First-principles data

With r2SCAN+rVV10 with HSE06 band edges, we obtain for interstitial H in BiSiSe3 (R-3) an ε(+/-) − E$_v$ of 0.54 eV and an E$_c$ − ε(+/-) of 0.76 eV. Calculations on LiMgPb$_2$ (P4/mmm) with r²SCAN yield an optical absorption per unit volume of a small spherical particle in water between 400 and 700 nm of 32 μm²/μm³ and an optical absorption per unit volume of a small spherical particle in water between 700 and 1350 nm of 0.65 μm²/μm³.